DFT results

Y<sub>3</sub>Zn<sub>4</sub>Ga<sub>4</sub> (space group Immm) by DFT-r2SCAN → volume of the conventional unit cell 425.0 Å³, number of formula units Z 2
NaMgAs (space group P4/nmm) by PET-OMat-S+D3(BJ) (machine-learned potential) → volume of the conventional unit cell (6 atoms) 132.1 Å³, volume per atom 22.02 Å³